Computed values

Formula	Space group	Method	Result
Cs2 Cu1 Li1 Te2	Pccm, no. 49	HSE06+D3	formation energy -0.96 eV per atom
Hf2TaSn	P4/mmm	r²SCAN	plasma frequency 3.92 eV; rms Fermi velocity 4.69 ×10⁵ m/s; resistivity times mean free path 15.5 ×10⁻¹⁶ Ω m²
spinel Co3O4(100) covered by orthorhombic CsPbBr3(010)	-	r2SCAN+rVV10	work of separation 0.91 J/m²; shortest distance across 2.39 Å; interface dipole 0.85 eV
AgInF5	Immm	r²SCAN	electron mass (along c) 1.6 m_e; electron mass (along b) 3.8 m_e; electron mass (along a) 7.3 m_e